First-principles data

Task: estimate the DD-RSH-CAM result for Ba2 Ga1 Nb1 O6 (space group Fm-3m, cubic).
Answer: calculated lowest direct bandgap 5.930 eV